- Li5Cu3Mn4O12 in C2/m, double counting: following, bands: pbesol, kelvin: 600: PBEsol+DMFT at 600 K magnetic ions' share of the states at the poorer edge of the gap by DMFT, taken as 0 if there is no gap or a wide band sets it 2 %
- Mn₄C₃N in P6̄m2, double counting: fixed, bands: pbesol, kelvin: 600: PBEsol+DMFT at 600 K with a fixed double counting magnetic ions' share of the states at the poorer edge of the gap by DMFT, taken as 0 if there is no gap or a wide band sets it 0.00 %, mean lasting moment of the Mn atoms by DMFT 0.18 μB
- Nb₅Si₃ in P6₃/mcm: PBEsol+DMFT at 600 K with a fixed double counting magnetic ions' share of the states at the poorer edge of the gap by DMFT, taken as 0 if there is no gap or a wide band sets it 0.00 %
- Co₃Ni₄Cu in R3̄m, double counting: fixed, bands: r2scan, kelvin: 600: r²SCAN+DMFT at 600 K with a fixed double counting magnetic ions' share of the states at the poorer edge of the gap by DMFT, taken as 0 if there is no gap or a wide band sets it 0.00 %
- Sc6Rh7Al16 in Fm-3m: PBEsol+DMFT at 600 K with a fixed double counting magnetic ions' share of the states at the poorer edge of the gap by DMFT, taken as 0 if there is no gap or a wide band sets it 0.00 %
- Y₂Co₂Pd in I4/mmm, double counting: fixed, bands: r2scan, kelvin: 600: r²SCAN+DMFT at 600 K with a fixed double counting magnetic ions' share of the states at the poorer edge of the gap by DMFT, taken as 0 if there is no gap or a wide band sets it 0.00 %
- FePd₂Ge₃ in Pnma, double counting: fixed, bands: r2scan, kelvin: 600: r²SCAN+DMFT at 600 K with a fixed double counting magnetic ions' share of the states at the poorer edge of the gap by DMFT, taken as 0 if there is no gap or a wide band sets it 0.00 %
- NiO in Fm-3m, u: 11.0, double counting: following, bands: r2scan, kelvin: 600: r²SCAN+DMFT at 600 K with U = 11 eV magnetic ions' share of the states at the poorer edge of the gap by DMFT, taken as 0 if there is no gap or a wide band sets it 0.00 %
- Fe₂Co₃Si in P3̄m1, double counting: fixed, bands: r2scan, kelvin: 600: r²SCAN+DMFT at 600 K with a fixed double counting magnetic ions' share of the states at the poorer edge of the gap by DMFT, taken as 0 if there is no gap or a wide band sets it 0.00 %, mean lasting moment of the Fe atoms by DMFT 2.48 μB
- LuYMn₄ in I4̄m2, double counting: fixed, bands: pbesol, kelvin: 600: PBEsol+DMFT at 600 K with a fixed double counting magnetic ions' share of the states at the poorer edge of the gap by DMFT, taken as 0 if there is no gap or a wide band sets it 0.00 %
- LaCuO3 in R-3c, double counting: following, kelvin: 600: r²SCAN+DMFT at 600 K magnetic ions' share of the states at the poorer edge of the gap by DMFT, taken as 0 if there is no gap or a wide band sets it 0.00 %
- HfZr₂Ni in Cmcm, double counting: fixed, bands: r2scan, kelvin: 600: r²SCAN+DMFT at 600 K with a fixed double counting magnetic ions' share of the states at the poorer edge of the gap by DMFT, taken as 0 if there is no gap or a wide band sets it 0.00 %